| Formula | Space group | Functional | Result |
|---|---|---|---|
| Y2AuSb4 | P-4m2 | r2SCAN+rVV10 | maximum ρλ over the transport axes 43.3 ×10⁻¹⁶ Ω m² |
| PtFeNi4 | Pmmm | PBEsol | density 11.79 g/cm^3; mean nearest-neighbor separation 2.456 Å; lattice constant a 2.571 Å; unit-cell edge length b 3.502 Å; c lattice constant 7.599 Å; average Pt-site bond length (12 nearest neighbors) 2.569 Å |
| Ce2PtP2O | C2/m | r2SCAN | oxygen electric field gradient (Vzz) 0.46 ×10²¹ V/m²; EFG asymmetry parameter η at the O site 0.88; unsigned quadrupole coupling constant (QCC) of O 0.288 MHz; highest-frequency O NQR line 0.078 MHz |
| monoclinic MoGa₂MnO₆ | C2/c, monoclinic | r2SCAN+U | manganese electric field gradient (Vzz) 2.26 ×10²¹ V/m²; EFG asymmetry parameter η at the Mn site 0.77; unsigned quadrupole coupling constant (QCC) of Mn 18.0 MHz; highest-frequency Mn NQR line 4.95 MHz; gallium electric field gradient (Vzz) -4.21 ×10²¹ V/m²; EFG asymmetry parameter η at the Ga site 0.57 |